AsCdGaS in R3m, rhombohedral / r2SCAN + spin-orbit coupling (remark: The undoped crystal's own electrons and holes change the coefficient by 10 μV/K or more up to 10¹⁸ per cm³ at 900 K, and the second set's often at heavier doping and lower temperature too. Those values hang on the gap, and on giving electrons and holes the same relaxation time. r2SCAN usually makes a gap too narrow. HSE06 gives these bands a gap of 1.30 eV) / σ/τ at zero doping and T = 600 K: 0.00037 ×10¹⁸ per Ω m s / σ/τ at zero doping and T = 900 K: 0.014 ×10¹⁸ per Ω m s
As2NiTm2 in P63/mmc, hexagonal / HSE06 / intrinsic a-axis conductivity per unit relaxation time (σa/τ) at room temperature: 99 ×10¹⁸ per Ω m s / intrinsic a-axis conductivity per unit relaxation time (σa/τ) at T = 600 K: 110 ×10¹⁸ per Ω m s / intrinsic a-axis conductivity per unit relaxation time (σa/τ) at T = 900 K: 110 ×10¹⁸ per Ω m s / undoped conductivity σ along lattice vector c divided by scattering time τ at room temperature: 50 ×10¹⁸ per Ω m s / undoped conductivity σ along lattice vector c divided by scattering time τ at 600 K: 47 ×10¹⁸ per Ω m s / undoped conductivity σ along lattice vector c divided by scattering time τ at 900 K: 45 ×10¹⁸ per Ω m s
BaBi2MgSr in Cmc21, orthorhombic / HSE06 + spin-orbit coupling / σ/τ at zero doping and T = 300 K: 0.0020 ×10¹⁸ per Ω m s / σ/τ at zero doping and T = 600 K: 0.12 ×10¹⁸ per Ω m s / σ/τ at zero doping and T = 900 K: 0.61 ×10¹⁸ per Ω m s
hexagonal H3Ho / HSE06 / intrinsic a-axis conductivity per unit relaxation time (σa/τ) at room temperature: 0.025 ×10¹⁸ per Ω m s / intrinsic a-axis conductivity per unit relaxation time (σa/τ) at T = 600 K: 0.39 ×10¹⁸ per Ω m s / intrinsic a-axis conductivity per unit relaxation time (σa/τ) at T = 900 K: 1.2 ×10¹⁸ per Ω m s / undoped conductivity σ along lattice vector c divided by scattering time τ at room temperature: 0.026 ×10¹⁸ per Ω m s / undoped conductivity σ along lattice vector c divided by scattering time τ at 600 K: 0.40 ×10¹⁸ per Ω m s / undoped conductivity σ along lattice vector c divided by scattering time τ at 900 K: 1.2 ×10¹⁸ per Ω m s
BaSrZnP2 in Cmc21 / HSE06 + spin-orbit coupling / intrinsic a-axis conductivity per unit relaxation time (σa/τ) at T = 600 K: 3.1e-05 ×10¹⁸ per Ω m s / intrinsic a-axis conductivity per unit relaxation time (σa/τ) at T = 900 K: 0.0040 ×10¹⁸ per Ω m s / intrinsic σ/τ along b at 600 K: 6.8e-06 ×10¹⁸ per Ω m s / intrinsic σ/τ along b at 900 K: 0.00077 ×10¹⁸ per Ω m s / undoped conductivity σ along lattice vector c divided by scattering time τ at 600 K: 9.3e-06 ×10¹⁸ per Ω m s / undoped conductivity σ along lattice vector c divided by scattering time τ at 900 K: 0.0014 ×10¹⁸ per Ω m s
CuGaTeS in Cc / HSE06 + spin-orbit coupling / conductivity-to-relaxation-time ratio (undoped, most conductive direction, 900 K): 0.00029 ×10¹⁸ per Ω m s / relaxation-time-normalized conductivity at 900 K (undoped, second-highest principal value): 0.00024 ×10¹⁸ per Ω m s / relaxation-time-normalized conductivity at 900 K (undoped, third-highest principal value): 0.00022 ×10¹⁸ per Ω m s
AlGeSe in R-3m, rhombohedral / HSE06 + spin-orbit coupling / intrinsic a-axis conductivity per unit relaxation time (σa/τ) at T = 600 K: 5.7e-05 ×10¹⁸ per Ω m s / intrinsic a-axis conductivity per unit relaxation time (σa/τ) at T = 900 K: 0.0057 ×10¹⁸ per Ω m s / undoped conductivity σ along lattice vector c divided by scattering time τ at 600 K: 1.2e-05 ×10¹⁸ per Ω m s / undoped conductivity σ along lattice vector c divided by scattering time τ at 900 K: 0.0013 ×10¹⁸ per Ω m s
GeNa2Zn in Cmcm, orthorhombic / r2SCAN + spin-orbit coupling (remark: The undoped crystal's own electrons and holes change the coefficient by 10 μV/K or more up to 10²⁰ per cm³ at 300 K, up to 10²⁰ at 600 K and up to 10²⁰ at 900 K, and the second set's often at heavier doping and lower temperature too. Those values, of which some even have their sign reversed, hang on the overlap, and on giving electrons and holes the same relaxation time. r2SCAN can close a real gap. HSE06 gives these bands no gap) / intrinsic a-axis conductivity per unit relaxation time (σa/τ) at room temperature: 11 ×10¹⁸ per Ω m s / intrinsic a-axis conductivity per unit relaxation time (σa/τ) at T = 600 K: 13 ×10¹⁸ per Ω m s / intrinsic a-axis conductivity per unit relaxation time (σa/τ) at T = 900 K: 15 ×10¹⁸ per Ω m s / intrinsic σ/τ along b at room temperature: 3.7 ×10¹⁸ per Ω m s / intrinsic σ/τ along b at 600 K: 4.3 ×10¹⁸ per Ω m s / intrinsic σ/τ along b at 900 K: 5.4 ×10¹⁸ per Ω m s
AsCuNa2 in Cmcm, orthorhombic / r2SCAN + spin-orbit coupling (remark: The undoped crystal's own electrons and holes change the coefficient by 10 μV/K or more up to 10¹⁹ per cm³ at 900 K, and the second set's often at heavier doping and lower temperature too. Those values hang on the gap, and on giving electrons and holes the same relaxation time. r2SCAN usually makes a gap too narrow. HSE06 gives these bands a gap of 1.27 eV) / intrinsic a-axis conductivity per unit relaxation time (σa/τ) at T = 600 K: 0.00076 ×10¹⁸ per Ω m s / intrinsic a-axis conductivity per unit relaxation time (σa/τ) at T = 900 K: 0.024 ×10¹⁸ per Ω m s / intrinsic σ/τ along b at 600 K: 0.00093 ×10¹⁸ per Ω m s / intrinsic σ/τ along b at 900 K: 0.033 ×10¹⁸ per Ω m s / undoped conductivity σ along lattice vector c divided by scattering time τ at 600 K: 0.0043 ×10¹⁸ per Ω m s / undoped conductivity σ along lattice vector c divided by scattering time τ at 900 K: 0.14 ×10¹⁸ per Ω m s
BiMgSbSr2 in Cmc21, orthorhombic / HSE06 + spin-orbit coupling / σ/τ at zero doping and T = 600 K: 0.00084 ×10¹⁸ per Ω m s / σ/τ at zero doping and T = 900 K: 0.027 ×10¹⁸ per Ω m s
Br3NbSe in P2/c, monoclinic / HSE06 + spin-orbit coupling / σ/τ at zero doping and T = 900 K: 0.00017 ×10¹⁸ per Ω m s
AlBiPd2Zr2 in I-42d, tetragonal / r2SCAN + spin-orbit coupling (remark: The undoped crystal's own electrons and holes change the coefficient by 10 μV/K or more up to 10¹⁹ per cm³ at 600 K and up to 10²⁰ at 900 K, and the second set's often at heavier doping and lower temperature too. Those values, of which some even have their sign reversed, hang on the gap, and on giving electrons and holes the same relaxation time. HSE06 gives these bands a gap of 0.68 eV) / σ/τ at zero doping and T = 300 K: 4.4e-05 ×10¹⁸ per Ω m s / σ/τ at zero doping and T = 600 K: 0.040 ×10¹⁸ per Ω m s / σ/τ at zero doping and T = 900 K: 0.49 ×10¹⁸ per Ω m s
La5NO2S4 in C2/m, monoclinic / r2SCAN + spin-orbit coupling / σ/τ at zero doping and T = 900 K: 0.00014 ×10¹⁸ per Ω m s
CdHgSe2 in P3m1, trigonal / r2SCAN + spin-orbit coupling (remark: The undoped crystal's own electrons and holes change the coefficient by 10 μV/K or more up to 10¹⁹ per cm³ at 300 K, up to 10¹⁹ at 600 K and up to 10²⁰ at 900 K, and the second set's often at heavier doping and lower temperature too. Those values, of which some even have their sign reversed, hang on the gap, and on giving electrons and holes the same relaxation time. r2SCAN usually makes a gap too narrow. HSE06 gives these bands a gap of 0.47 eV) / σ/τ at zero doping and T = 300 K: 0.23 ×10¹⁸ per Ω m s / σ/τ at zero doping and T = 600 K: 0.92 ×10¹⁸ per Ω m s / σ/τ at zero doping and T = 900 K: 1.9 ×10¹⁸ per Ω m s